DFT results

Compound & Symmetry & Case & Method & HSE06 frequency of the softest zone-centre optic mode (negative when imaginary) [cm-1] & HSE06 highest zone-center phonon frequency without the non-analytical correction [cm-1] & Phonon ω_min over cell-doubling q (HSE06, < 0 if imaginary) [cm-1] & Frequency of the most unstable phonon mode in HSE06 (negative, or 0 if all modes are stable) [cm-1] & HSE06 maximum phonon frequency ω_max [cm-1] \\
\hline
SrIrO₃ & Cmcm & element: Sr & harmonic phonons in HSE06 (with PBEsol+U's Born charges) & 91 & 730 & -22 & -22 & 734 \\